First-principles data

With r2SCAN, we obtain for Ba$_{2}$PdZn$_{6}$ (space group P-3m1) a ratio of absorption cross-section to particle volume for a small sphere suspended in water at wavelengths of 400 to 700 nm of 26 μm²/μm³ and a ratio of absorption cross-section to particle volume for a small sphere suspended in water at wavelengths of 700 to 1350 nm of 5.0 μm²/μm³.

With r2SCAN, we obtain for CeIr$_{2}$B$_{2}$C (space group I4/mmm) a ratio of absorption cross-section to particle volume for a small sphere suspended in water at wavelengths of 400 to 700 nm of 14 μm²/μm³ and a ratio of absorption cross-section to particle volume for a small sphere suspended in water at wavelengths of 700 to 1350 nm of 4.4 μm²/μm³.

With r2SCAN, we obtain for Hf$_{2}$Co (space group Pnma) a ratio of absorption cross-section to particle volume for a small sphere suspended in water at wavelengths of 400 to 700 nm of 10 μm²/μm³ and a ratio of absorption cross-section to particle volume for a small sphere suspended in water at wavelengths of 700 to 1350 nm of 4.2 μm²/μm³.

With r2SCAN, we obtain for HfZrNi$_{4}$Al$_{2}$ (space group P-6m2) a ratio of absorption cross-section to particle volume for a small sphere suspended in water at wavelengths of 400 to 700 nm of 13 μm²/μm³ and a ratio of absorption cross-section to particle volume for a small sphere suspended in water at wavelengths of 700 to 1350 nm of 7.6 μm²/μm³.

With r2SCAN, we obtain for TaNb2Rh (space group Ama2) a ratio of absorption cross-section to particle volume for a small sphere suspended in water at wavelengths of 400 to 700 nm of 9.2 μm²/μm³ and a ratio of absorption cross-section to particle volume for a small sphere suspended in water at wavelengths of 700 to 1350 nm of 2.7 μm²/μm³.

With r²SCAN+U, we obtain for BiMn$_{6}$O$_{8}$(PO$_{4}$) (space group F-43m) a ratio of absorption cross-section to particle volume for a small sphere suspended in water at wavelengths of 400 to 700 nm of 8.0 μm²/μm³ and a ratio of absorption cross-section to particle volume for a small sphere suspended in water at wavelengths of 700 to 1350 nm of 5.5 μm²/μm³.

With r2SCAN, we obtain for Zr$_{3}$NiPtAuZn$_{3}$ (space group P-6) a ratio of absorption cross-section to particle volume for a small sphere suspended in water at wavelengths of 400 to 700 nm of 14 μm²/μm³ and a ratio of absorption cross-section to particle volume for a small sphere suspended in water at wavelengths of 700 to 1350 nm of 4.8 μm²/μm³.

Calculations on NiIr3 (space group C2/m) with r2SCAN yield a ratio of absorption cross-section to particle volume for a small sphere suspended in water at wavelengths of 400 to 700 nm of 7.9 μm²/μm³ and a ratio of absorption cross-section to particle volume for a small sphere suspended in water at wavelengths of 700 to 1350 nm of 1.8 μm²/μm³.

With r2SCAN, we obtain for Ti$_{4}$In$_{2}$BN (space group P-3m1) a ratio of absorption cross-section to particle volume for a small sphere suspended in water at wavelengths of 400 to 700 nm of 14 μm²/μm³ and a ratio of absorption cross-section to particle volume for a small sphere suspended in water at wavelengths of 700 to 1350 nm of 4.4 μm²/μm³.

Calculations on Y2C2F (space group C2/c) with r2SCAN yield a ratio of absorption cross-section to particle volume for a small sphere suspended in water at wavelengths of 400 to 700 nm of 22 μm²/μm³ and a ratio of absorption cross-section to particle volume for a small sphere suspended in water at wavelengths of 700 to 1350 nm of 9.9 μm²/μm³.

Calculations on Ni$_{3}$IrSi$_{2}$ (space group Pmc2$_{1}$) with r2SCAN yield a ratio of absorption cross-section to particle volume for a small sphere suspended in water at wavelengths of 400 to 700 nm of 14 μm²/μm³ and a ratio of absorption cross-section to particle volume for a small sphere suspended in water at wavelengths of 700 to 1350 nm of 4.6 μm²/μm³.

With r²SCAN+rVV10, we obtain for Ba$_{3}$Nb$_{2}$O$_{7}$ (space group Cmmm) a ratio of absorption cross-section to particle volume for a small sphere suspended in water at wavelengths of 400 to 700 nm of 7.9 μm²/μm³ and a ratio of absorption cross-section to particle volume for a small sphere suspended in water at wavelengths of 700 to 1350 nm of 36 μm²/μm³.

Calculations on ScNiIn2 (space group I4/mmm) with r2SCAN yield a ratio of absorption cross-section to particle volume for a small sphere suspended in water at wavelengths of 400 to 700 nm of 15 μm²/μm³ and a ratio of absorption cross-section to particle volume for a small sphere suspended in water at wavelengths of 700 to 1350 nm of 4.6 μm²/μm³.

Calculations on Pd6SnTe (space group P4/mmm) with r2SCAN yield a ratio of absorption cross-section to particle volume for a small sphere suspended in water at wavelengths of 400 to 700 nm of 15 μm²/μm³ and a ratio of absorption cross-section to particle volume for a small sphere suspended in water at wavelengths of 700 to 1350 nm of 3.8 μm²/μm³.

Calculations on Ba$_{2}$Ir$_{3}$PdSn$_{4}$ (space group P-4m2) with r2SCAN yield a ratio of absorption cross-section to particle volume for a small sphere suspended in water at wavelengths of 400 to 700 nm of 26 μm²/μm³ and a ratio of absorption cross-section to particle volume for a small sphere suspended in water at wavelengths of 700 to 1350 nm of 6.5 μm²/μm³.

Calculations on ZrNi$_{6}$Ga (space group P4/mmm) with r2SCAN yield a ratio of absorption cross-section to particle volume for a small sphere suspended in water at wavelengths of 400 to 700 nm of 13 μm²/μm³ and a ratio of absorption cross-section to particle volume for a small sphere suspended in water at wavelengths of 700 to 1350 nm of 2.7 μm²/μm³.

Calculations on Tb$_{6}$Ni$_{2}$Ga (space group Immm) with r2SCAN yield a ratio of absorption cross-section to particle volume for a small sphere suspended in water at wavelengths of 400 to 700 nm of 17 μm²/μm³ and a ratio of absorption cross-section to particle volume for a small sphere suspended in water at wavelengths of 700 to 1350 nm of 5.0 μm²/μm³.

Calculations on Ni$_{2}$PdSi$_{2}$ (space group C2/m) with r2SCAN yield a ratio of absorption cross-section to particle volume for a small sphere suspended in water at wavelengths of 400 to 700 nm of 16 μm²/μm³ and a ratio of absorption cross-section to particle volume for a small sphere suspended in water at wavelengths of 700 to 1350 nm of 5.6 μm²/μm³.

Calculations on CaAg$_{2}$Ge$_{2}$ (space group P4/nmm) with r2SCAN yield a ratio of absorption cross-section to particle volume for a small sphere suspended in water at wavelengths of 400 to 700 nm of 28 μm²/μm³ and a ratio of absorption cross-section to particle volume for a small sphere suspended in water at wavelengths of 700 to 1350 nm of 4.1 μm²/μm³.

With r2SCAN, we obtain for antiperovskite Sc3InN (space group Pm-3m) a ratio of absorption cross-section to particle volume for a small sphere suspended in water at wavelengths of 400 to 700 nm of 13 μm²/μm³ and a ratio of absorption cross-section to particle volume for a small sphere suspended in water at wavelengths of 700 to 1350 nm of 2.2 μm²/μm³.

With r2SCAN, we obtain for NiRhZn4 (space group C2/m) a ratio of absorption cross-section to particle volume for a small sphere suspended in water at wavelengths of 400 to 700 nm of 20 μm²/μm³ and a ratio of absorption cross-section to particle volume for a small sphere suspended in water at wavelengths of 700 to 1350 nm of 5.2 μm²/μm³.

With r2SCAN, we obtain for Cr2B (space group I4/mcm) a ratio of absorption cross-section to particle volume for a small sphere suspended in water at wavelengths of 400 to 700 nm of 9.8 μm²/μm³ and a ratio of absorption cross-section to particle volume for a small sphere suspended in water at wavelengths of 700 to 1350 nm of 3.3 μm²/μm³.

With r2SCAN, we obtain for Ba$_{5}$Pt$_{2}$Zn$_{5}$ (space group C2/m) a ratio of absorption cross-section to particle volume for a small sphere suspended in water at wavelengths of 400 to 700 nm of 31 μm²/μm³ and a ratio of absorption cross-section to particle volume for a small sphere suspended in water at wavelengths of 700 to 1350 nm of 7.6 μm²/μm³.

With r2SCAN, we obtain for La$_{5}$NS$_{4}$ (space group R-3m) a ratio of absorption cross-section to particle volume for a small sphere suspended in water at wavelengths of 400 to 700 nm of 30 μm²/μm³ and a ratio of absorption cross-section to particle volume for a small sphere suspended in water at wavelengths of 700 to 1350 nm of 21 μm²/μm³.

Calculations on SrPtZn$_{11}$ (space group C2/m) with r2SCAN yield a ratio of absorption cross-section to particle volume for a small sphere suspended in water at wavelengths of 400 to 700 nm of 14 μm²/μm³ and a ratio of absorption cross-section to particle volume for a small sphere suspended in water at wavelengths of 700 to 1350 nm of 3.0 μm²/μm³.

With r2SCAN, we obtain for Mg$_{3}$Pt$_{12}$Cu (space group P4/mmm) a ratio of absorption cross-section to particle volume for a small sphere suspended in water at wavelengths of 400 to 700 nm of 15 μm²/μm³ and a ratio of absorption cross-section to particle volume for a small sphere suspended in water at wavelengths of 700 to 1350 nm of 3.2 μm²/μm³.

With r2SCAN, we obtain for W$_{3}$Al (space group Cmcm) a ratio of absorption cross-section to particle volume for a small sphere suspended in water at wavelengths of 400 to 700 nm of 8.9 μm²/μm³ and a ratio of absorption cross-section to particle volume for a small sphere suspended in water at wavelengths of 700 to 1350 nm of 3.4 μm²/μm³.

Calculations on Y$_{2}$PtGe$_{3}$ (space group Fmmm) with r2SCAN yield a ratio of absorption cross-section to particle volume for a small sphere suspended in water at wavelengths of 400 to 700 nm of 13 μm²/μm³ and a ratio of absorption cross-section to particle volume for a small sphere suspended in water at wavelengths of 700 to 1350 nm of 5.1 μm²/μm³.

Calculations on AgZr$_{3}$S$_{6}$ (space group R-3) with r2SCAN yield a ratio of absorption cross-section to particle volume for a small sphere suspended in water at wavelengths of 400 to 700 nm of 10 μm²/μm³ and a ratio of absorption cross-section to particle volume for a small sphere suspended in water at wavelengths of 700 to 1350 nm of 3.2 μm²/μm³.

Calculations on V$_{2}$MoZn (space group P4/mmm) with r2SCAN yield a ratio of absorption cross-section to particle volume for a small sphere suspended in water at wavelengths of 400 to 700 nm of 9.9 μm²/μm³ and a ratio of absorption cross-section to particle volume for a small sphere suspended in water at wavelengths of 700 to 1350 nm of 2.8 μm²/μm³.

Calculations on Au$_{4}$Sn (space group C2/m) with r2SCAN yield a ratio of absorption cross-section to particle volume for a small sphere suspended in water at wavelengths of 400 to 700 nm of 17 μm²/μm³ and a ratio of absorption cross-section to particle volume for a small sphere suspended in water at wavelengths of 700 to 1350 nm of 2.5 μm²/μm³.

Calculations on CaAu (space group Pnma) with r2SCAN yield a ratio of absorption cross-section to particle volume for a small sphere suspended in water at wavelengths of 400 to 700 nm of 34 μm²/μm³ and a ratio of absorption cross-section to particle volume for a small sphere suspended in water at wavelengths of 700 to 1350 nm of 5.5 μm²/μm³.